Computed values

At the r2SCAN level, O migration by the vacancy mechanism in HfO2 (polar orthorhombic, charge +2) (remark: not checked against measurements) shows a migration barrier (one hop, over the third shortest distance, 2.65 Å) of 0.72 eV.

At the RPA+ on HSE06's orbitals level, hydrogen hopping between interstitial positions in bulk 2H-MoS₂ (1+ charge state) (remark: The program warned of gap_may_close; this method missed its lab check) shows a migration barrier (within the (0 0 1) plane) of 0.30 eV.

According to HSE06, O migration by the interstitial mechanism in BAs [F-43m] (zinc-blende, charge 0) has a migration barrier (in all three dimensions) of 2.33 eV.

According to RPA+ on HSE06's orbitals, helium hopping between interstitial positions in zinc-blende AlAs (neutral charge state) has a migration barrier (in all three dimensions) of 0.74 eV.

According to RPA+ on HSE06's orbitals, oxygen vacancy (V_O) diffusion in θ-Al₂O₃ (2+ charge state) (remark: not checked against measurements) has a migration barrier (one hop, over the third shortest distance, 2.70 Å) of 2.74 eV.

According to r2SCAN, arsenic-vacancy-assisted migration of arsenic-site phosphorus in ordered zinc-blende In₀.₅Ga₀.₅As (1+ charge state) (remark: this method missed its lab check) has a migration barrier (within the (0 0 1) plane) of 2.48 eV.

According to HSE06, Mo migration by the interstitial mechanism in HfSiO4 [I41/amd] (zircon-type, charge +2, unpaired electrons: 2) has a migration barrier (along [0 0 1]) of 1.13 eV.

At the RPA+ on r2SCAN's orbitals level, silver hopping between interstitial positions in zinc-blende BN (1+ charge state) (remark: this method missed its lab check) shows a migration barrier (in all three dimensions) of 1.41 eV.